With r²SCAN, we obtain for FeNiPd4 (Cmmm, no. 65) an imaginary part of the interband dielectric function at 0.5 eV of 68, an imaginary part of the interband dielectric function at 0.75 eV of 46, an imaginary part of the interband dielectric function at 1 eV of 42, an imaginary part of the interband dielectric function at 1.25 eV of 41, an imaginary part of the interband dielectric function at 1.5 eV of 34 and an imaginary part of the interband dielectric function at 2 eV of 25.